TaSSe in P63mc
functional: PBE+D3(BJ)
unit cell volume (6 atoms): 121.0 Å³

Mn2Nb Laves phase
functional: PET-OMATPES (a learned potential that was trained on r2SCAN), at its own relaxed structure and not DFT's
unit cell volume (Z = 4): 178.1 Å³
volume per atom: 14.84 Å³

PtSnNbSe6 in R3
functional: rVV10
unit cell volume (hexagonal axes): 680.8 Å³
number of formula units Z: 3

Pt9Y2Ge3 in C2/c
functional: r2SCAN meta-GGA
unit cell volume (56 atoms): 938.6 Å³

Cu3Li2KN2 in C2
functional: r2SCAN meta-GGA
unit cell volume (Z = 2): 243.8 Å³

HgCe in Pm-3m
functional: MACE-MPA-0 (machine-learned potential)
unit cell volume (Z = 1): 56.44 Å³

Sr2Pd12Ga7 in P-6
functional: r2SCAN meta-GGA
unit cell volume (21 atoms): 356.8 Å³
volume per atom: 16.99 Å³

NaScNbP3O12 in R3c
functional: r2SCAN meta-GGA
unit cell volume (hexagonal axes, 108 atoms): 1470 Å³

Ge2CSe6 in C222
functional: GGA-PBE
unit cell volume (Z = 2): 558.3 Å³
volume per atom: 31.02 Å³

GaPtV in P-62m
functional: MACE-MPA-0 (machine-learned potential)
unit cell volume: 132.7 Å³
number of formula units Z: 3

Ni2Li in Imma
functional: HSE06 hybrid DFT
unit cell volume: 134.1 Å³
number of atoms in the cell: 12

YOs2Si2 in I4/mmm
functional: MACE-MPA-0 (machine-learned potential)
unit cell volume: 170.9 Å³
number of atoms in the cell: 10
volume per atom: 17.09 Å³

Al8Mn4Zr in I4/mmm
functional: r2SCAN meta-GGA
unit cell volume (26 atoms): 388.2 Å³
volume per atom: 14.93 Å³

TaNiO4 in I-4m2
functional: HSE06 hybrid DFT
remark: doubtful: a missing or small moment may come from starting with too little spin, or none
unit cell volume (Z = 2): 136.5 Å³

linnaeite (cobalt(II,III) sulfide)
functional: MACE-MPA-0 (a learned potential that was trained on PBE), at its own relaxed structure and not DFT's
unit cell volume (Z = 8): 800.2 Å³

sodium metatantalate in Amm2
functional: DFT-LDA
unit cell volume (10 atoms): 120.1 Å³